Calculated properties

Compound	Space group	Functional	CIELAB lightness	a* (CIELAB colour)	b* (CIELAB color)	Chroma in the CIE L*a*b* colour space
Al3Ga3Ta2	P-4m2	r²SCAN	78	1	-2	3
Ru2VY	P4/mmm	r²SCAN	83	-1	0.00	1